DFT results

Q: What does HSE06 give for Zr4AgN2 (Cmcm, #63)?
A: The calculated energy band gap is 0.0 eV.

Task: estimate the HSE06 result for the point defect Au_i in amorphous La40O60 (remark: this method failed its lab check; a learned potential made the glass).
Answer: standard deviation of the (+3/+2) trap level above EV among sites 0.51 eV, standard deviation of the (+2/+1) trap level above EV among sites 0.41 eV, standard deviation of the (+1/0) trap level above EV among sites 0.43 eV, standard deviation of the (0/-1) trap level above EV among sites 0.34 eV, standard deviation of the (+3/+1) trap level above EV among sites 0.44 eV and standard deviation of the (+1/-1) trap level above EV among sites 0.31 eV

Q: What does HSE06+D3 give for TiW2O8 (P-3m1, #164)?
A: The calculated smallest direct gap is 4.086 eV and the directionally averaged hole effective mass (harmonic mean) is 3.399 m_0.

Task: estimate the r²SCAN result for BaSr2Y6O12 (P-6, #174).
Answer: calculated direct gap Eg^dir 3.47 eV